| compound | symmetry | method | conventional cell volume (Z = 2) [Å³] |
|---|---|---|---|
| SrCa2Mn2O7 | I4/mmm | r²SCAN | 270.7 |